{"compound": "Zn4Ge4Te3Se", "space_group": "P3m1", "method": "DFT-LDA", "conventional cell volume [Å³]": 249.9, "number of formula units Z": 1}
{"compound": "GaAl3Pd10Mg2", "space_group": "Amm2", "method": "PET-OMat-S (machine-learned potential)", "volume of the unit cell (32 atoms) [Å³]": 484.2}
{"compound": "CrMoCSi", "space_group": "R3m", "method": "SevenNet-l3i5 (machine-learned potential)", "unit cell volume (hexagonal axes, Z = 3) [Å³]": 144.2, "volume per atom [Å³]": 12.02}
{"compound": "NiRhCoAl", "space_group": "Pmmm", "method": "rVV10", "volume of the unit cell (4 atoms) [Å³]": 50.53, "volume per atom [Å³]": 12.63}
{"compound": "Sb5Se5S2", "space_group": "C2/m", "method": "r2SCAN+rVV10", "unit-cell volume [Å³]": 648.5, "number of formula units Z": 2, "volume per atom [Å³]": 27.02}
{"compound": "NbVPd6", "space_group": "P4/mmm", "method": "r²SCAN", "cell volume V (8 atoms) [Å³]": 120.6}
{"compound": "V6GaSb", "space_group": "Pm-3", "method": "HSEsol+SOC", "cell volume V (Z = 1) [Å³]": 109.1}
{"compound": "CaCN2 (calcium cyanamide)", "space_group": "P6_3/mmc", "method": "GGA-PBEsol", "volume of the unit cell (8 atoms) [Å³]": 114.2}
{"compound": "Al3GaAs4", "space_group": "P2/m", "method": "GFN1-xTB (tight binding)", "remark": "doubtful: it relaxed to a cell whose proportions differ from the given one's by over 8%", "conventional cell volume [Å³]": 139.5, "number of formula units Z": 1}
{"compound": "Sr2Mg2Zn3CuSi4", "space_group": "Cm", "method": "GGA-PBEsol", "volume of the conventional unit cell [Å³]": 456.9, "number of formula units Z": 2, "volume per atom [Å³]": 19.04}
{"compound": "Cr5HfCN5", "space_group": "P3m1", "method": "GGA-PBE", "remark": "doubtful", "cell volume V [Å³]": 105.5, "number of formula units Z": 1, "volume per atom [Å³]": 8.794}
{"compound": "Sn3Mg3Ba", "space_group": "P2_1/m", "method": "r²SCAN", "unit cell volume [Å³]": 417.6, "number of formula units Z": 2}
{"compound": "AlZrSc", "space_group": "P4/nmm", "method": "mBEEF", "cell volume (6 atoms) [Å³]": 125.1, "volume per atom [Å³]": 20.86}
{"compound": "Zn2SiS4", "space_group": "I-42m", "method": "r2SCANh", "volume of the unit cell (Z = 2) [Å³]": 289.5}
{"compound": "KLuO2", "space_group": "R-3m", "method": "SevenNet-l3i5 (machine-learned potential)", "unit cell volume (hexagonal axes) [Å³]": 213.1, "number of atoms in the cell": 12, "volume per atom [Å³]": 17.76}
{"compound": "RhMn5", "space_group": "P-62m", "method": "GGA-PBEsol", "volume of the conventional unit cell [Å³]": 65.20, "number of formula units Z": 1}
{"compound": "Ni2RhY", "space_group": "C2/m", "method": "r²SCAN", "cell volume (8 atoms) [Å³]": 119.0, "volume per atom [Å³]": 14.88}
{"compound": "Zn4CdS5", "space_group": "R3m", "method": "Stillinger-Weber (force field)", "conventional cell volume (hexagonal axes) [Å³]": 621.7, "number of formula units Z": 3}
{"compound": "Al5Ni4Cu", "space_group": "P4/mmm", "method": "rSCAN", "volume of the unit cell [Å³]": 119.1, "number of formula units Z": 1}
{"compound": "Ti2VAl", "space_group": "P4/mmm", "method": "r²SCAN", "unit cell volume (4 atoms) [Å³]": 63.68, "volume per atom [Å³]": 15.92}
{"compound": "tr3-calcium disilicide", "method": "r²SCAN", "conventional cell volume (hexagonal axes) [Å³]": 201.2, "number of atoms in the cell": 9}
{"compound": "AuV", "space_group": "P4/mmm", "method": "r²SCAN", "remark": "not the ground state; doubtful", "unit cell volume [Å³]": 30.43, "number of atoms in the cell": 2}
{"compound": "In6As2SeS3", "space_group": "C2", "method": "GGA-PBEsol", "unit-cell volume (24 atoms) [Å³]": 536.0}
{"compound": "ZnAuSrBa", "space_group": "R3m", "method": "vdW-DF-cx", "unit-cell volume (hexagonal axes, Z = 3) [Å³]": 424.5}